orthorhombic MnCuO3 [Imm2, No. 44] | r2SCAN+U | volume of the conventional unit cell (40 atoms): 372.0 Å³
Al2Se3 [I41md] | r2SCAN+rVV10 | cell volume V (Z = 4): 544.2 Å³ | volume per atom: 27.21 Å³
Cu2GaAlS4 [I-4] | DFT-r2SCAN | cell volume (16 atoms): 295.5 Å³ | volume per atom: 18.47 Å³
orthorhombic Al4InPAs4 [Imm2, No. 44] | MS-B86bl | cell volume: 477.0 Å³ | number of formula units Z: 2 | volume per atom: 23.85 Å³
tetragonal NbRuSr2O6 [I4/m, No. 87] | DFT-PBEsol | unit cell volume (20 atoms): 247.2 Å³
A-type Eu2O3 | DFT-PBEsol | unit cell volume: 70.17 Å³ | number of formula units Z: 1 | volume per atom: 14.03 Å³
orthorhombic BiIn7Au4 [Amm2, No. 38] | RPBE | cell volume: 637.3 Å³ | number of atoms in the cell: 24
monoclinic MgBaGeS4 [P21/m, No. 11] | r2SCAN+rVV10 | cell volume (Z = 2): 336.8 Å³
monoclinic FePO4·H2O [C2/c, No. 15] | r2SCAN+U | unit cell volume: 351.0 Å³ | number of formula units Z: 4
TlCu3In7Te12I [R3] | r2SCAN+rVV10 | unit cell volume (hexagonal axes, Z = 3): 2421 Å³
orthorhombic Ti2SnO6 [C222, No. 21] | rigid-ion Morse (force field) | cell volume: 372.7 Å³ | number of formula units Z: 2
Ba12Mn23BeP24 [I222] | HSEsol | conventional cell volume: 2537 Å³ | number of atoms in the cell: 120
MgZn4O5 [R-3m] | rigid-ion Morse (force field) | unit-cell volume (hexagonal axes): 274.4 Å³ | number of atoms in the cell: 30
Hf2Y2O7 pyrochlore | DFT-HSE06 | cell volume V: 1141 Å³ | number of formula units Z: 8 | volume per atom: 12.97 Å³
cubic HgP [Pa-3, No. 205] | DFT-r2SCAN | volume of the unit cell (16 atoms): 361.1 Å³ | volume per atom: 22.57 Å³
tetragonal ZrHfSr2O6 [P4/mmm, No. 123] | DFT-PBEsol | unit-cell volume (10 atoms): 139.7 Å³
NaCl | DFT (LDA) | volume of the conventional unit cell: 165.1 Å³ | number of formula units Z: 4
tetragonal AlNi2Pd [P4/mmm, No. 123] | PET-OMat-S (machine-learned potential) | volume of the unit cell: 49.98 Å³ | number of formula units Z: 1
hexagonal RaO [P63mc, No. 186] | GAM | unit cell volume (4 atoms): 120.0 Å³ | volume per atom: 29.99 Å³
triclinic InNa3O3 [P-1, No. 2] | DFT-r2SCAN | unit-cell volume: 211.3 Å³ | number of atoms in the cell: 14 | volume per atom: 15.09 Å³
BaTiO3 [Amm2] | rigid-ion Morse (force field) (remark: doubtful) | unit-cell volume (10 atoms): 128.3 Å³
trigonal VMoS2Se2 [P3m1, No. 156] | PBE+D3(BJ) | cell volume: 108.5 Å³ | number of atoms in the cell: 6
monoclinic TaCu2LiSeS3 [C2, No. 5] | MACE-MPA-0 (machine-learned potential) | volume of the conventional unit cell: 779.6 Å³ | number of formula units Z: 4
orthorhombic WAs [Pnma, No. 62] | DFT-r2SCAN | cell volume: 130.6 Å³ | number of atoms in the cell: 8
monoclinic Be2Mg3N3F [P21/m, No. 11] | DFT-HSE06 | cell volume: 160.0 Å³ | number of formula units Z: 2 | volume per atom: 8.890 Å³
tetragonal AuHf2 [I4/mmm, No. 139] | SevenNet-l3i5 (machine-learned potential) | volume of the unit cell: 123.8 Å³ | number of atoms in the cell: 6
orthorhombic Ba4OSe3 [Pmm2, No. 25] | r2SCAN+rVV10 | cell volume V: 263.2 Å³ | number of formula units Z: 1 | volume per atom: 32.90 Å³
rhombohedral ZrPbY2O6 [R32, No. 155] | DFT-PBEsol | unit cell volume (hexagonal axes, 30 atoms): 440.9 Å³ | volume per atom: 14.70 Å³
tetragonal Sn3MgO4 [I4mm, No. 107] | PBEsol+D3 | volume of the conventional unit cell (Z = 2): 266.4 Å³
orthorhombic TiMg14Li [Amm2, No. 38] | DFT-PBEsol | unit cell volume: 695.8 Å³ | number of atoms in the cell: 32 | volume per atom: 21.74 Å³
KY2FeO5 [Immm] | r2SCAN+U | conventional cell volume (Z = 2): 244.3 Å³ | volume per atom: 13.57 Å³
Ti3Po2O10 [C2/c] | DFT-r2SCAN | cell volume: 713.4 Å³ | number of atoms in the cell: 60